First-principles data

With r2SCAN, we obtain for SrAuZnSn2 [I-4m2] a unit cell volume of 249.4 Å³ and a number of atoms in the cell of 10.

Calculations on Cd2SSe [P4/mmm] with LDA yield a unit cell volume of 81.92 Å³ and a number of formula units Z of 1.

Calculations on Sn2GeSi3N8 [Pm] with PET-OMAD-S (machine-learned potential) yield a unit cell volume (14 atoms) of 176.7 Å³.

Calculations on MgTl2N2 [R-3m] with MACE-MPA-0 (machine-learned potential) yield a unit cell volume (hexagonal axes) of 241.3 Å³ and a number of atoms in the cell of 15.

With PBE, we obtain for Pt3Pd3GeSi2 [P-62m] a unit cell volume of 136.2 Å³ and a number of atoms in the cell of 9.

Calculations on URuB4 [Cmmm] with r2SCAN yield a unit cell volume of 245.0 Å³ and a number of atoms in the cell of 24.

With EAM (force field), we obtain for WAl5 [P6322] a unit cell volume of 202.7 Å³, a number of atoms in the cell of 12 and a volume per atom of 16.89 Å³.

Calculations on HfSnPtS6 [P3m1] with optB88-vdW yield a unit cell volume of 193.1 Å³ and a number of atoms in the cell of 9.

With HSEsol, we obtain for Mg31SnTe24S8 [Cmm2] a unit cell volume of 3872 Å³ and a number of formula units Z of 2.

Calculations on Ba2PtAu [Amm2] with BEEF-vdW yield a unit cell volume (Z = 2) of 264.8 Å³.

Calculations on ordered Ta1.5Nb0.5O5 [Pmm2] with SevenNet-0 (machine-learned potential) yield a unit cell volume of 179.4 Å³, a number of atoms in the cell of 14 and a volume per atom of 12.82 Å³.

With CHGNet 0.3.0 (machine-learned potential), we obtain for epsilon-iron monosilicide a unit cell volume (8 atoms) of 87.52 Å³ and a volume per atom of 10.94 Å³.

Calculations on lautite (CuAsS) with PET-OMat-S (machine-learned potential) yield a unit cell volume of 236.6 Å³ and a number of formula units Z of 4.

With PBEsol, we obtain for BaEu4Ca [P4/mmm] a unit cell volume of 248.6 Å³ and a number of formula units Z of 1.

With r2SCAN+rVV10, we obtain for hexahydroborite (Ca[B(OH)4]2·2H2O) a unit cell volume (Z = 2) of 389.0 Å³ and a volume per atom of 7.780 Å³.

With vdW-DF-cx, we obtain for SrMg2F6 [P-31m] a unit cell volume (9 atoms) of 125.3 Å³ and a volume per atom of 13.93 Å³.

With PBEsol, we obtain for Li4BaP2 [I41/amd] a unit cell volume (Z = 4) of 685.5 Å³ and a volume per atom of 24.48 Å³.

Calculations on Ta2Ti3NbW8Cr2 [Pm] with PBEsol yield a unit cell volume of 247.0 Å³ and a number of formula units Z of 1.

Calculations on Sc4ZrN5 [Immm] with r2SCAN yield a unit cell volume (Z = 2) of 229.8 Å³.

With r2SCAN+rVV10, we obtain for Rb3TaTe4 [Pnma] a unit cell volume (32 atoms) of 1332 Å³.

With HSE12, we obtain for PdTe (palladium monotelluride) [Cmcm] a unit cell volume (8 atoms) of 170.3 Å³ and a volume per atom of 21.29 Å³.

With r2SCAN+rVV10, we obtain for CuCd4Zn3Sn8Sb16 [I-4] a unit cell volume (64 atoms) of 2074 Å³ and a volume per atom of 32.40 Å³.

Calculations on ZrSnPt2Se8 [C2/m] with rev-vdW-DF2 yield a unit cell volume of 1149 Å³ and a number of formula units Z of 4.

With PBEsol, we obtain for CdZn2SSe2 [Imm2] a unit cell volume of 276.2 Å³ and a number of formula units Z of 2.

Calculations on CoPd2Ni5 [Cmmm] with PET-OMat-S (machine-learned potential) yield a unit cell volume (Z = 2) of 192.0 Å³ and a volume per atom of 12.00 Å³.

With r2SCAN, we obtain for Mg2SnF6 [P-31m] a unit cell volume of 121.9 Å³ and a number of atoms in the cell of 9.

With rVV10, we obtain for Mo2SSe2Te [Cm] a unit cell volume (24 atoms) of 530.6 Å³ and a volume per atom of 22.11 Å³.

With r2SCAN, we obtain for AuTi5N4 [R-3m] a unit cell volume (hexagonal axes) of 330.9 Å³ and a number of formula units Z of 3.

With HSE06, we obtain for AlSb [F-43m] a unit cell volume of 235.3 Å³ and a number of formula units Z of 4.

Calculations on Mg2Zn3S3Se2 [R3m] with HISS+SOC yield a unit cell volume (hexagonal axes) of 659.7 Å³ and a number of formula units Z of 3.

With CHGNet 0.3.0 (machine-learned potential), we obtain for InAs (indium monoarsenide) a unit cell volume of 236.9 Å³ and a number of formula units Z of 4.

With MACE-MPA-0+D3(BJ) (machine-learned potential), we obtain for GaAl2BN4 [Amm2] a unit cell volume (32 atoms) of 410.8 Å³ and a volume per atom of 12.84 Å³.